{"compound": "trigonal TiTa2V3N6", "space_group": "P3m1", "method": "r2SCAN", "phonon-limited in-plane resistivity ρ_ab at room temperature [uOhm cm]": 33.32, "phonon-induced electrical resistivity in the c direction at room temperature [uOhm cm]": 276.7, "total EPC strength λ": 0.382, "conduction-electron mean free path at room temperature [nm]": 12.61}